Task: estimate the r²SCAN result for CuSb in P63/mmc.
Answer: conventional cell volume (4 atoms) 77.24 Å³

Q: What does GGA-PBEsol give for HfFeGe in P-62m?
A: The unit cell volume is 132.0 Å³, the number of atoms in the cell is 9 and the volume per atom is 14.67 Å³.

Q: What does r²SCAN give for Sr4Cu2O7 in P21/c?
A: The unit cell volume is 359.6 Å³ and the number of formula units Z is 2.

Task: estimate the vdW-DF3-opt2 result for ZnTeSe2 in C2/m.
Answer: unit cell volume 190.6 Å³, number of atoms in the cell 8 and volume per atom 23.82 Å³

Task: estimate the r²SCAN result for Nb5Cu4Si4 in I4/m.
Answer: conventional cell volume (Z = 2) 372.1 Å³ and volume per atom 14.31 Å³

Task: estimate the r²SCAN result for ordered In0.75Ga0.25Sb0.25P0.25As0.5 in Cm.
Answer: cell volume (16 atoms) 445.7 Å³ and volume per atom 27.86 Å³

Task: estimate the GGA-PBEsol result for Ti2Co5NiAl4 in I4/mmm.
Answer: cell volume V 284.1 Å³ and number of formula units Z 2

Q: What does GGA-PBEsol give for ordered MgSn0.5Si0.5N2 in I-42m?
A: The unit-cell volume is 193.5 Å³ and the number of atoms in the cell is 16.

Q: What does GGA-PBEsol give for Ba2Zr6BCl17 in I4/m?
A: The unit cell volume is 1291 Å³, the number of atoms in the cell is 52 and the volume per atom is 24.83 Å³.

Q: What does GGA-PBEsol give for ordered GaAsSe1.5Te1.5 in P2/m?
A: The unit cell volume (10 atoms) is 241.2 Å³.

Task: estimate the r²SCAN result for Cu3LaAl2O6 in C2/m.
Answer: volume of the conventional unit cell (Z = 2) 291.3 Å³

Task: estimate the GGA-PBE result for SrCaMo2O8 in I-4.
Answer: unit cell volume 342.0 Å³ and number of formula units Z 2

Task: estimate the r²SCAN+rVV10 result for W3AsTe5 in R-3m.
Answer: volume of the unit cell (hexagonal axes, Z = 6) 1327 Å³

Q: What does PET-OMat-S (machine-learned potential) give for Ga2AlAs3 in P3m1?
A: The unit cell volume is 284.6 Å³ and the number of atoms in the cell is 12.

Task: estimate the AM05 result for ordered Ga0.8Al0.2Sb0.6As0.4 in Imm2.
Answer: unit-cell volume 528.5 Å³ and number of atoms in the cell 20

Q: What does vdW-DF-cx give for ordered MoS1.5Se0.5 in P3m1?
A: The unit cell volume is 109.7 Å³ and the number of atoms in the cell is 6.

Task: estimate the GGA-PBEsol result for alpha-NaHg.
Answer: unit cell volume (Z = 8) 395.4 Å³ and volume per atom 24.71 Å³

Q: What does r²SCAN+D3(BJ) give for Ti3InO in Cmmm?
A: The volume of the conventional unit cell (Z = 4) is 298.5 Å³.

Q: What does GGA-PBEsol give for TiCo3 in I4/mmm?
A: The unit cell volume (Z = 2) is 90.49 Å³.

Q: What does GGA-PBEsol give for BaGeO3 in P63/mmc?
A: The unit cell volume is 139.0 Å³ and the number of formula units Z is 2.

Q: What does r²SCAN give for B31 RhGe?
A: The volume of the conventional unit cell is 120.9 Å³ and the number of atoms in the cell is 8.

Q: What does r²SCAN give for BaSeO3 in P21/m?
A: The conventional cell volume (Z = 2) is 174.9 Å³.

Q: What does PET-MAD-S 1.6 (machine-learned potential) give for Sc4PTe4 in C2/m?
A: The cell volume (Z = 2) is 469.6 Å³.

Task: estimate the mBEEF result for FeN4 in P-1.
Answer: unit cell volume (Z = 1) 37.86 Å³

Task: estimate the r²SCAN+SOC result for La4N3 in I4/mmm.
Answer: unit-cell volume 295.3 Å³ and number of atoms in the cell 14

Q: What does HSE06+D3(BJ) give for Bi3SbSe2Te4 in R3m?
A: The conventional cell volume (hexagonal axes) is 900.6 Å³, the number of formula units Z is 3 and the volume per atom is 30.02 Å³.

Task: estimate the r²SCAN result for SrSb in R-3m.
Answer: conventional cell volume (hexagonal axes) 671.4 Å³, number of atoms in the cell 18 and volume per atom 37.30 Å³

Task: estimate the r²SCAN result for GaAl5As6 in P3m1.
Answer: volume of the conventional unit cell (12 atoms) 274.4 Å³ and volume per atom 22.86 Å³

Task: estimate the optB88-vdW result for rock-salt CsF in Fm-3m.
Answer: unit cell volume (Z = 4) 215.2 Å³

Task: estimate the GGA-PBEsol result for In3As2Sb in P3m1.
Answer: unit cell volume 182.1 Å³, number of atoms in the cell 6 and volume per atom 30.36 Å³

Task: estimate the PET-OMat-S (machine-learned potential) result for Sr2FeSeO6 in Fm-3m.
Answer: unit-cell volume (Z = 4) 487.0 Å³ and volume per atom 12.18 Å³

Q: What does GGA-PBEsol give for AuAgSn in R3m?
A: The volume of the unit cell (hexagonal axes, Z = 3) is 177.7 Å³.